## ordered Mg0.25Cd0.25Zn0.5Te (space group I-42m), at a temperature of 300 K
r2SCAN+rVV10 results
median heat-carrier MFP: 170 nm
median group velocity vg of the heat carriers: 1.8 km s⁻¹
τ_median of heat-conducting phonons: 91 ps

## delafossite silver aluminium oxide (space group R-3m), at a temperature of 300 K
r2SCAN results
median heat-carrier MFP: 48 nm
median group velocity vg of the heat carriers: 5.2 km s⁻¹
τ_median of heat-conducting phonons: 10 ps

## YAuO3 (space group P2_1/m), at a temperature of 600 K
r2SCAN results
median heat-carrier MFP: 19 nm
median group velocity vg of the heat carriers: 2.7 km s⁻¹
τ_median of heat-conducting phonons: 6.8 ps

## RbKS (space group Pnma), at a temperature of 300 K
r2SCAN+rVV10 results
median heat-carrier MFP: 12 nm
median group velocity vg of the heat carriers: 1.7 km s⁻¹
τ_median of heat-conducting phonons: 6.4 ps

## KNdS2 (space group R-3m), at a temperature of 300 K
r2SCAN+rVV10 results
median heat-carrier MFP: 22 nm
median group velocity vg of the heat carriers: 2.3 km s⁻¹
τ_median of heat-conducting phonons: 9.5 ps

## Sr4BiAsO (space group I4mm), at a temperature of 600 K
r2SCAN+rVV10 results
median heat-carrier MFP: 10 nm
median group velocity vg of the heat carriers: 2.2 km s⁻¹
τ_median of heat-conducting phonons: 5.3 ps

## Ca3Sn2O7 (space group Cmc21), at 600 K
r2SCAN results
median heat-carrier MFP: 19 nm
median group velocity vg of the heat carriers: 3.3 km s⁻¹
τ_median of heat-conducting phonons: 4.8 ps

## hcp Ru (space group P63/mmc), at 300 K
r2SCAN results
median heat-carrier MFP: 51 nm
median group velocity vg of the heat carriers: 2.7 km s⁻¹
τ_median of heat-conducting phonons: 18 ps

## InAl2As3 (space group Cc), at a temperature of 300 K
r2SCAN+rVV10 results
median heat-carrier MFP: 360 nm
median group velocity vg of the heat carriers: 2.6 km s⁻¹
τ_median of heat-conducting phonons: 130 ps

## tripotassium tetrathiovanadate (space group Pnma), at a temperature of 300 K
r2SCAN+rVV10 results
median heat-carrier MFP: 3.2 nm
median group velocity vg of the heat carriers: 1.7 km s⁻¹
τ_median of heat-conducting phonons: 2.0 ps

## Tb3FeGaS7 (space group P63), at 300 K
r2SCAN results
median heat-carrier MFP: 14 nm
median group velocity vg of the heat carriers: 2.1 km s⁻¹
τ_median of heat-conducting phonons: 5.8 ps

## PtSO4 (space group P42/m), at 300 K
r2SCAN results
median heat-carrier MFP: 85 nm
median group velocity vg of the heat carriers: 2.3 km s⁻¹
τ_median of heat-conducting phonons: 32 ps

## Bi6MnSe10 (space group R-3m), at a temperature of 300 K
r2SCAN+rVV10 results
median heat-carrier MFP: 18 nm
median group velocity vg of the heat carriers: 1.4 km s⁻¹
τ_median of heat-conducting phonons: 11 ps

## LiCrW2O8 (space group C2/c), at a temperature of 300 K
r2SCAN+U results
median heat-carrier MFP: 34 nm
median group velocity vg of the heat carriers: 2.8 km s⁻¹
τ_median of heat-conducting phonons: 11 ps

## Sr3AlP3 (space group Pnma), at a temperature of 300 K
r2SCAN+rVV10 results
median heat-carrier MFP: 27 nm
median group velocity vg of the heat carriers: 2.3 km s⁻¹
τ_median of heat-conducting phonons: 12 ps

## CuCrSbO6 (space group P4_2nm), at a temperature of 300 K
r2SCAN+U results
median heat-carrier MFP: 47 nm
median group velocity vg of the heat carriers: 3.8 km s⁻¹
τ_median of heat-conducting phonons: 10 ps

## Ac4O2S3F2 (space group P-3m1), at a temperature of 600 K
r2SCAN results
median heat-carrier MFP: 11 nm
median group velocity vg of the heat carriers: 2.2 km s⁻¹
τ_median of heat-conducting phonons: 5.7 ps

## ScSnMoO6 (space group P4_2nm), at a temperature of 300 K
r2SCAN+U results
median heat-carrier MFP: 56 nm
median group velocity vg of the heat carriers: 3.8 km s⁻¹
τ_median of heat-conducting phonons: 12 ps

## SrLa2Te4 (space group I-42d), at a temperature of 300 K
r2SCAN+rVV10 results
median heat-carrier MFP: 11 nm
median group velocity vg of the heat carriers: 1.7 km s⁻¹
τ_median of heat-conducting phonons: 6.5 ps

## Cu3MgFe2O8 (space group R-3m), at a temperature of 600 K
r2SCAN+U results
median heat-carrier MFP: 16 nm
median group velocity vg of the heat carriers: 3.7 km s⁻¹
τ_median of heat-conducting phonons: 3.7 ps

## BaYGe4N7 (space group P63mc), at 600 K
r2SCAN results
median heat-carrier MFP: 30 nm
median group velocity vg of the heat carriers: 3.4 km s⁻¹
τ_median of heat-conducting phonons: 8.1 ps

## Dy2NiMnO6 (space group P21/c), at 300 K
r2SCAN+U results
median heat-carrier MFP: 72 nm
median group velocity vg of the heat carriers: 3.0 km s⁻¹
τ_median of heat-conducting phonons: 19 ps

## defect chalcopyrite HgAl2S4, at a temperature of 600 K
r2SCAN results
median heat-carrier MFP: 12 nm
median group velocity vg of the heat carriers: 2.0 km s⁻¹
τ_median of heat-conducting phonons: 6.6 ps

## β-gallium monosulfide, at a temperature of 300 K
r2SCAN+rVV10 results
median heat-carrier MFP: 140 nm
median group velocity vg of the heat carriers: 2.6 km s⁻¹
τ_median of heat-conducting phonons: 41 ps

## Th3P4-type Th3Sb4, at a temperature of 300 K
r2SCAN+rVV10 results
median heat-carrier MFP: 33 nm
median group velocity vg of the heat carriers: 1.8 km s⁻¹
τ_median of heat-conducting phonons: 18 ps

## CrVS3 (space group P21/m), at 600 K
r2SCAN results
median heat-carrier MFP: 28 nm
median group velocity vg of the heat carriers: 3.2 km s⁻¹
τ_median of heat-conducting phonons: 8.1 ps

## K3BAs2 (space group C2/c), at 300 K
r2SCAN+rVV10 results
median heat-carrier MFP: 15 nm
median group velocity vg of the heat carriers: 2.2 km s⁻¹
τ_median of heat-conducting phonons: 6.4 ps

## TiFeAl2 (space group F-43m), at a temperature of 300 K
r2SCAN results
median heat-carrier MFP: 21 nm
median group velocity vg of the heat carriers: 4.0 km s⁻¹
τ_median of heat-conducting phonons: 5.3 ps

## monoclinic dibarium magnesium disilicate, at a temperature of 600 K
r2SCAN results
median heat-carrier MFP: 11 nm
median group velocity vg of the heat carriers: 2.7 km s⁻¹
τ_median of heat-conducting phonons: 4.3 ps

## Cs3NbSe4 (space group Pnma), at a temperature of 300 K
r2SCAN+rVV10 results
median heat-carrier MFP: 2.3 nm
median group velocity vg of the heat carriers: 0.88 km s⁻¹
τ_median of heat-conducting phonons: 2.9 ps

## InSiTe3 (space group C2/m), at a temperature of 300 K
r2SCAN+rVV10 results
median heat-carrier MFP: 55 nm
median group velocity vg of the heat carriers: 2.0 km s⁻¹
τ_median of heat-conducting phonons: 23 ps

## CaTi4(AsO4)6 (space group R-3), at a temperature of 300 K
r2SCAN results
median heat-carrier MFP: 4.2 nm
median group velocity vg of the heat carriers: 2.4 km s⁻¹
τ_median of heat-conducting phonons: 2.4 ps